First-principles data

With DFT (PBE), we obtain for monoclinic C5Si11 (space group Pm) a unit cell volume (16 atoms) of 230.5 Å³.
With r2SCAN meta-GGA, we obtain for orthorhombic Hf3Zr2TiAg6 (space group Cmm2) a cell volume V of 459.7 Å³ and a number of formula units Z of 2.
Calculations on ScPd5Au6 (space group Immm) with r2SCAN meta-GGA yield a unit cell volume of 394.8 Å³ and a number of formula units Z of 2.
With EAM (force field), we obtain for NiCuAl (space group Cm) (remark: doubtful: it relaxed to a cell whose proportions differ from the given one's by over 8%) a unit cell volume (Z = 4) of 158.4 Å³.
Calculations on trigonal SnSi3 (space group P3m1) with GFN1-xTB (tight binding) yield a volume of the conventional unit cell of 96.51 Å³ and a number of atoms in the cell of 4.
Calculations on orthorhombic BaHfSnTe5 (space group Pmc21) with r2SCAN meta-GGA yield a volume of the conventional unit cell of 2336 Å³ and a number of formula units Z of 8.
Calculations on orthorhombic MoPt3 (space group Pmmn) with r2SCAN meta-GGA yield a unit cell volume of 121.5 Å³ and a number of atoms in the cell of 8.
Calculations on SrLaZn2Si2 (space group C2/m) with r2SCAN meta-GGA yield a unit-cell volume of 278.2 Å³ and a number of atoms in the cell of 12.
With r2SCAN meta-GGA, we obtain for La2MnRh4B4 (space group C2/m) a volume of the unit cell of 312.0 Å³ and a number of atoms in the cell of 22.
Calculations on Be2Zn3SSe4 (space group I-4m2) with DFT (PBEsol) yield a volume of the conventional unit cell (Z = 2) of 389.2 Å³.
With r2SCAN meta-GGA, we obtain for orthorhombic NaBC7 (space group Pmm2) a unit cell volume (Z = 1) of 100.8 Å³ and a volume per atom of 11.20 Å³.
Calculations on orthorhombic Zr3AlSe (space group Cmcm) with HSE12s yield a conventional cell volume (20 atoms) of 425.0 Å³ and a volume per atom of 21.25 Å³.
With HSE12s, we obtain for tetragonal LaRuZnB2 (space group I-4m2) a unit cell volume (Z = 2) of 149.9 Å³.
With r2SCAN meta-GGA, we obtain for tetragonal Ag2Cu3 (space group P4/mmm) a conventional cell volume of 138.1 Å³ and a number of atoms in the cell of 10.
Calculations on Cu2ZnSnSe4 (space group Amm2) with PET-OMat-S (machine-learned potential) yield a cell volume (16 atoms) of 382.8 Å³.
Calculations on trigonal Zn4HgSnS6 (space group P-3m1) with PET-OMat-S (machine-learned potential) yield a volume of the conventional unit cell of 226.9 Å³ and a number of formula units Z of 1.
Calculations on tetragonal MgCdSn2P4 (space group I-4) with PET-OMAD-S (machine-learned potential) yield a cell volume (16 atoms) of 398.7 Å³.
With HSE06 hybrid DFT, we obtain for tetragonal HfPd (space group P4/nmm) a volume of the conventional unit cell (Z = 2) of 73.33 Å³.
Calculations on orthorhombic BeTa12Mo11O48 (space group Fmm2) with r2SCAN+U yield a unit cell volume (Z = 4) of 3413 Å³.
Calculations on trigonal In2GaAlN4 (space group P3m1) with DFT (PBE) yield a unit cell volume of 108.5 Å³ and a number of formula units Z of 1.
Calculations on orthorhombic EuZnGeS4 (space group Fddd) with DFT (PBE) yield a volume of the unit cell of 5159 Å³ and a number of formula units Z of 32.
With DFT (PBEsol), we obtain for trigonal CaMgHg2Al2 (space group P-3m1) a unit-cell volume (6 atoms) of 127.8 Å³.
Calculations on orthorhombic Ti2CoN (space group Cmcm) with r2SCAN meta-GGA yield a cell volume V (Z = 4) of 182.2 Å³ and a volume per atom of 11.39 Å³.
Calculations on tetragonal LiMgLaPd2 (space group I-4m2) with DFT (PBEsol) yield a cell volume (10 atoms) of 198.5 Å³.